Simulation summary

BaTl4 [C2/m] | r²SCAN | conventional cell volume: 646.6 Å³ | number of formula units Z: 4 | volume per atom: 32.33 Å³